When orthorhombic Ir<sub>5</sub>RhCr<sub>2</sub> (Amm2) is calculated with r2SCAN + SOC, the μ₀M_spin is 0.20 T.
When monoclinic Tc<sub>4</sub>U<sub>2</sub>La<sub>3</sub> (C2/m) is calculated with DFT (r2SCAN), the optical dielectric constant (real part, 633 nm) is -1.0 and the imaginary part of the dielectric constant at a wavelength of 633 nm is 27.
When CrSi (P213) (+1.5% biaxial strain in the (111) plane) is calculated with DFT (r2SCAN) (remark: doubtful: the average over energy may be far from the value at the Fermi level itself, and can even change the other way), the N(E) within ~0.2 eV of E<sub>F</sub> is 0.999 states/eV per atom.
When PbLaFeSnO6 (Pc) is calculated with DFT (r2SCAN) (remark: not the ground state; doubtful), the orientationally averaged effective hole mass (harmonic average) is 1.451 mₑ.